Computed values

With r2SCAN, we obtain for monoclinic BiLaO2S (space group No. 11) an electron Frohlich coupling of 2.47, an electron polaron binding of 115 meV, an electron polaron mass of 1.8 m_e, a hole Frohlich coupling of 3.08, a hole polaron binding of 144 meV and a mean longitudinal polar phonon of 45 meV.
With r2SCAN, we obtain for cubic MoSBr (space group No. 216) an electron Frohlich coupling of 0.242, an electron polaron binding of 5.3 meV, an electron polaron mass of 0.76 m_e and a mean longitudinal polar phonon of 22 meV.
With r2SCAN, we obtain for rhombohedral CsHf2As3O12 (space group No. 167) an electron Frohlich coupling of 2.69, an electron polaron binding of 164 meV, an electron polaron mass of 0.95 m_e, a hole Frohlich coupling of 8.59 and a mean longitudinal polar phonon of 59 meV.
Calculations on orthorhombic ScYO3 (space group No. 73) with r2SCAN yield an electron Frohlich coupling of 2.37, an electron polaron binding of 187 meV and a mean longitudinal polar phonon of 76 meV.
With r2SCAN, we obtain for LaScO2S (space group P4mm) an electron Frohlich coupling of 2.07, an electron polaron binding of 130 meV, an electron polaron mass of 1.4 m_e, a hole Frohlich coupling of 2.30, a hole polaron binding of 144 meV and a hole polaron mass of 2.0 m_e.
Calculations on orthorhombic GaMgF5 (space group No. 20) with r2SCAN yield an electron Frohlich coupling of 3.53, an electron polaron binding of 223 meV, an electron polaron mass of 1.2 m_e, a hole Frohlich coupling of 16.7 and a mean longitudinal polar phonon of 60 meV.
With r2SCAN, we obtain for Ba2YBiO6 (space group C2/m) an electron Frohlich coupling of 2.19, an electron polaron binding of 119 meV, an electron polaron mass of 0.78 m_e and a mean longitudinal polar phonon of 53 meV.
With r2SCAN, we obtain for Tm2CdS4 (space group Fd-3m) an electron Frohlich coupling of 1.03, an electron polaron binding of 37 meV, an electron polaron mass of 0.31 m_e, a hole Frohlich coupling of 1.98, a hole polaron binding of 73 meV and a hole polaron mass of 1.6 m_e.
Calculations on rhombohedral TmTlTe2 (space group No. 166) with r2SCAN+rVV10 and r2SCAN yield an electron Frohlich coupling of 1.46, an electron polaron binding of 23 meV, an electron polaron mass of 0.66 m_e, a hole Frohlich coupling of 0.854, a hole polaron binding of 14 meV and a hole polaron mass of 0.24 m_e.
With r2SCAN+rVV10 and r2SCAN, we obtain for trigonal GaGeSbSe (space group No. 156) an electron Frohlich coupling of 0.120, an electron polaron binding of 3.1 meV, an electron polaron mass of 0.17 m_e, a hole Frohlich coupling of 0.187, a hole polaron binding of 4.8 meV and a hole polaron mass of 0.28 m_e.
With r2SCAN, we obtain for monoclinic TbO2H2Cl (space group No. 11) an electron Frohlich coupling of 3.64, an electron polaron binding of 175 meV, an electron polaron mass of 2.4 m_e, a hole Frohlich coupling of 4.81, a hole polaron binding of 236 meV and a mean longitudinal polar phonon of 45 meV.
Calculations on Y2ZnNiO6 (space group R-3) with r2SCAN+U yield an electron Frohlich coupling of 2.63, an electron polaron binding of 128 meV, an electron polaron mass of 4.1 m_e, a hole Frohlich coupling of 2.42, a hole polaron binding of 116 meV and a hole polaron mass of 3.1 m_e.
With r2SCAN+rVV10 and r2SCAN, we obtain for monoclinic TlSbP2S6 (space group No. 4) an electron Frohlich coupling of 2.48, an electron polaron binding of 50 meV, an electron polaron mass of 1.6 m_e and a mean longitudinal polar phonon of 20 meV.
Calculations on K2CdP2O7 (space group C2/c) with r2SCAN yield an electron Frohlich coupling of 3.39, an electron polaron binding of 161 meV, an electron polaron mass of 1.1 m_e, a hole Frohlich coupling of 7.44 and a mean longitudinal polar phonon of 45 meV.
Calculations on trigonal InGeSe3 (space group No. 162) with r2SCAN+rVV10 and r2SCAN yield an electron Frohlich coupling of 0.426, an electron polaron binding of 9.3 meV, an electron polaron mass of 0.14 m_e, a hole Frohlich coupling of 1.31, a hole polaron binding of 29 meV and a hole polaron mass of 1.2 m_e.
Calculations on InSiSe3 (space group P-31m) with r2SCAN+rVV10 and r2SCAN yield an electron Frohlich coupling of 0.488, an electron polaron binding of 11 meV, an electron polaron mass of 0.16 m_e, a hole Frohlich coupling of 1.47, a hole polaron binding of 34 meV and a hole polaron mass of 1.4 m_e.
Calculations on Ba2SnS4 (space group P21/c) with r2SCAN+rVV10 and r2SCAN yield an electron Frohlich coupling of 2.05, an electron polaron binding of 51 meV, an electron polaron mass of 0.69 m_e and a mean longitudinal polar phonon of 24 meV.
With r2SCAN, we obtain for monoclinic CdSrB2O5 (space group No. 15) an electron Frohlich coupling of 2.48, an electron polaron binding of 139 meV, an electron polaron mass of 0.80 m_e and a mean longitudinal polar phonon of 54 meV.
Calculations on HfZr2Se6 (space group P-3m1) with r2SCAN+rVV10 and r2SCAN yield an electron Frohlich coupling of 1.26, an electron polaron binding of 33 meV, an electron polaron mass of 0.71 m_e, a hole Frohlich coupling of 1.45, a hole polaron binding of 40 meV and a mean longitudinal polar phonon of 26 meV.
With r2SCAN, we obtain for monoclinic WSrBa2O6 (space group No. 12) an electron Frohlich coupling of 3.07, an electron polaron binding of 187 meV, an electron polaron mass of 1.8 m_e, a hole Frohlich coupling of 5.68 and a mean longitudinal polar phonon of 58 meV.
With r2SCAN, we obtain for orthorhombic SmO2H2Cl (space group No. 62) an electron Frohlich coupling of 3.82, an electron polaron binding of 169 meV, an electron polaron mass of 2.4 m_e, a hole Frohlich coupling of 5.19, a hole polaron binding of 236 meV and a mean longitudinal polar phonon of 42 meV.
With r2SCAN, we obtain for trigonal Nb2CaBa3O9 (space group No. 164) an electron Frohlich coupling of 3.06, an electron polaron binding of 201 meV, a hole Frohlich coupling of 4.91 and a hole polaron binding of 332 meV.
Calculations on Ca2AsI (space group R-3m) with r2SCAN+rVV10 and r2SCAN yield an electron Frohlich coupling of 1.42, an electron polaron binding of 37 meV, an electron polaron mass of 0.58 m_e, a hole Frohlich coupling of 2.17, a hole polaron binding of 57 meV and a hole polaron mass of 2.1 m_e.
Calculations on YBi(BO3)2 (space group R-3) with r2SCAN yield an electron Frohlich coupling of 3.68, an electron polaron binding of 215 meV, an electron polaron mass of 2.5 m_e, a hole Frohlich coupling of 5.00, a hole polaron binding of 298 meV and a hole polaron mass of 8.1 m_e.